DFT results

crystal; symmetry; functional; result
Ca4ZnGa3; Pmm2, #25; r2SCAN meta-GGA; "hyperbolic bandwidth 0.04 eV; average interband dielectric loss factor ε″ over the 800–2500 nm band 25"
C5H4Cl2N2O; Pna21, #33; r2SCAN+SOC; "valence-band spin-splitting energy 3 meV; conduction band spin-splitting energy 0.00 meV"